* Zn3In2O6 (P21/m): r²SCAN E(VB) − E(VB−1) 0.00 eV
* La3Ir2Ga9 (Immm): r²SCAN L* value 79, a* value 0.00, CIE 1976 b* coordinate 3, CIE 1976 a,b chroma 3
* SrPdF6 (R-3), conduction electrons: r2SCAN + SOC (remark: The electrons are so heavy that they may hop rather than move in bands, which the calculation assumes) maximum PF/τ at 300 K 16 ×10¹⁰ W/(m K² s), maximum PF/τ at 600 K 15 ×10¹⁰ W/(m K² s), maximum PF/τ at 900 K 11 ×10¹⁰ W/(m K² s)
* La2NiRh (P21/m): r²SCAN number of 4d electrons per rhodium atom in filled states 8.4, normalized first moment of the occupied Rh 4d projected density of states about E_F -2.48 eV
* Cm2PoS2 (P-3m1): r2SCAN+rVV10 principal EFG component V_zz at the Po site 0.95 ×10²¹ V/m², asymmetry parameter of the electric field gradient at Po 0.00, principal EFG component V_zz at the S site -0.91 ×10²¹ V/m², asymmetry parameter of the electric field gradient at S 0.00, modulus of the sulfur nuclear quadrupole coupling e²Qq/h 1.52 MHz, maximum sulfur nuclear quadrupole resonance (NQR) frequency 0.762 MHz
* Fe3Ni20B6 (Fm-3m): r²SCAN principal EFG component V_zz at the B site 0.26 ×10²¹ V/m², asymmetry parameter of the electric field gradient at B 0.00, modulus of the boron nuclear quadrupole coupling e²Qq/h 0.251 MHz, maximum boron nuclear quadrupole resonance (NQR) frequency 0.126 MHz
* ScCo3B (Pm-3m): r²SCAN density ρ 6.892 g/cc, nearest-neighbor distance averaged over all atoms 2.072 Å, cell parameter a 3.827 Å, avg. NN distance at the Sc site (12 neighbors) 2.706 Å
* Rb4AuI3 (Cmmm): WC effective mass of electrons 0.82 mₑ
* InGaZnO4 (P2/m), Mg on Zn's site next to a vacancy of Ga, an ordered alloy: HSE (remark: v_Ga can rearrange into a lower defect) E_bind for E_F at the CBM (positive if bound) 0.01 eV
* Mn2Al9 (001) surface (P21/c), terminated by Al over 3 Al: r²SCAN work function 4.0 eV
* Rh2Ge (Pnma): SOGGA (remark: doubtful: it includes the strain energy of another functional's geometry) E_form -0.5 eV per atom
* I-42d AgInSe2(103) on I-42d AgGaSe2(103): r2SCAN+rVV10 (remark: not checked against measurements) VBM of the film relative to the substrate 0.00 eV, CBM of the film relative to the substrate -0.48 eV
* alpha′-digallium trisulfide (Cc), conduction electrons: HSE06 + SOC thermoelectric power at 300 K and a carrier density of 1e+18 cm⁻³ -331 μV K⁻¹, thermoelectric power at 300 K and a carrier density of 1e+19 cm⁻³ -150 μV K⁻¹, thermoelectric power at 300 K and a carrier density of 1e+20 cm⁻³ -43 μV K⁻¹
* Ta2V3Cr (R-3m): r²SCAN G 85.8 GPa, Young modulus 228 GPa, Poisson's coefficient ν 0.33, density ρ 10.7 g/cc, B 224 GPa, universal anisotropy 0.05
* ThSi2-type yttrium disilicide (I41/amd), uniaxial strain ε = -1.5% along [100]: GGA-PBEsol frequency of the lowest Γ-point optical mode (negative values denote imaginary frequencies) 100.9 cm⁻¹
* YSc2Zn9 (R-3m): r²SCAN G 53.9 GPa, Young modulus 135 GPa, Poisson's coefficient ν 0.25, density ρ 6.42 g/cc, B 91.8 GPa, universal anisotropy 0.04
* MgLaSn (I4/mmm): SevenNet-0 (machine-learned potential) frequency of the lowest Γ-point optical mode (negative values denote imaginary frequencies) 42.90 cm⁻¹
* NaTl2CuF8 (P-1): r2SCAN+U maximum ρλ over the transport axes 329 ×10⁻¹⁶ Ω m²
* CsDyMo2O8 (P2/c): r²SCAN electron–LO-phonon coupling constant α_e 7.17, hole Fröhlich parameter α_h 7.79, average energy of the polar longitudinal-optic modes 38 meV
* MgZn2S3 (010) surface (Imm2), slab thickness = 5.8 Å: WC (remark: doubtful: it includes the strain energy of another functional's geometry) surface energy σ 0.5 J m-2
* SrMgRu2Ge2 (P4mm): r²SCAN modulus of the magnesium nuclear quadrupole coupling e²Qq/h 1.16 MHz, maximum magnesium nuclear quadrupole resonance (NQR) frequency 0.349 MHz, principal EFG component V_zz at the Ru site 6.35 ×10²¹ V/m², asymmetry parameter of the electric field gradient at Ru 0.36, modulus of the ruthenium nuclear quadrupole coupling e²Qq/h 70.6 MHz, maximum ruthenium nuclear quadrupole resonance (NQR) frequency 20.7 MHz
* La4CoIn3 (P4/mmm): r2SCAN + SOC orbital contribution to the Co magnetic moment with spins oriented along the c axis 0.068 μB, μ_orb of Co (spins ∥ a) 0.073 μB
* U4Tc7Si6 (Im-3m): r²SCAN number of 6d electrons per uranium atom in filled states 3.2, normalized first moment of the occupied U 6d projected density of states about E_F -3.29 eV, number of 5f electrons per uranium atom in filled states 2.9, normalized first moment of the occupied U 5f projected density of states about E_F -1.11 eV, number of 4d electrons per technetium atom in filled states 6.1, normalized first moment of the occupied Tc 4d projected density of states about E_F -2.35 eV
* Tl3Ca2TaS6 (C2/m): r2SCAN+rVV10 shifted to the HSE06 gap refractive index n (λ → ∞) 2.92, high-frequency dielectric constant 8.50, RI at 589 nm 3.68, long-wavelength refractive-index anisotropy 0.447, birefringence (λ = 589 nm) 1.194, direct-transition absorption onset at α = 1 × 10⁴ cm⁻¹ 1.61 eV